1. Ta₂Ni₃Rh (R3̄m): HSE06 volume of the conventional unit cell (hexagonal axes) 239.0 Å³, number of formula units Z 3
2. Ba2AuP (Fm-3m): r²SCAN conventional cell volume (16 atoms) 488.7 Å³
3. Rb₂KTlBr₄ (P2/m): r²SCAN+SOC unit-cell volume 311.9 Å³, number of formula units Z 1
4. Pb₃CaTe₄ (Cmmm): GFN1-xTB (tight binding) volume of the unit cell 461.5 Å³, number of atoms in the cell 16, volume per atom 28.84 Å³
5. Ni₂CuZn (P4/mmm): r²SCAN unit cell volume (4 atoms) 44.76 Å³, volume per atom 11.19 Å³
6. Pb₂MgSSe₂ (Imm2): PET-MAD-S 1.6 (machine-learned potential) conventional cell volume 307.0 Å³, number of formula units Z 2
7. RuCu (Amm2): optB86b-vdW volume of the conventional unit cell 152.5 Å³, number of atoms in the cell 12
8. CoNi2Si6 (Immm): LDA unit cell volume 225.3 Å³, number of atoms in the cell 18
9. Hg₈Zn₃RuTe₁₂ (P1): r²SCAN+rVV10 unit cell volume (Z = 1) 772.3 Å³
10. RbSiH₂ (C2): r²SCAN+D4 volume of the unit cell (16 atoms) 380.2 Å³, volume per atom 23.76 Å³
11. Ca₂BeZn₃P₄ (P3̄m1): r²SCAN unit-cell volume (20 atoms) 365.8 Å³
12. MgRuSn₄ (I4/mcm): SevenNet-l3i5 (machine-learned potential) volume of the unit cell (24 atoms) 534.0 Å³